First-principles data

Within PBEsol+DMFT at 600 K, LuNiO2 in I41/amd (double counting: following, bands: pbesol, kelvin: 600) is found to have a DMFT fractional weight of one magnetic ion species in the states at the poorer gap edge of 65 %.

Within PBEsol+DMFT at 600 K, MnAlO3 in P-1 (double counting: following, bands: pbesol, kelvin: 600) is found to have a DMFT fractional weight of one magnetic ion species in the states at the poorer gap edge of 61 %.